First-principles data

1. Zr3P (P42/n), (001) surface, ending in P (out of ZrP) over Zr (out of ZrP), Zr, Zr, Zr, Zr and ZrP: r²SCAN WF 3.75 eV
2. CuY3Zn2 (P4/mmm), (110) face, d_slab = 9.8 Å: HSE12 WF 3.41 eV
3. AuLuNi4 (F-43m), (100) face, terminated by 2 Ni, with Lu beneath: r²SCAN WF 4.43 eV
4. Hf5Si3 (P63/mcm), (10-11) surface: r²SCAN WF 3.63 eV
5. AgTe5 (Cmcm), (021) face: r2SCAN+rVV10 WF 4.71 eV
6. CuPt2Ti (P4/mmm), (110) face, d_slab = 4.6 Å: optB88-vdW WF 4.97 eV
7. Ag7MgZn4 (Cmmm), (132) face: r²SCAN WF 4.43 eV
8. Al4NiZn (I4_1/amd), (111) face, nonmagnetic calculation: r²SCAN WF 4.44 eV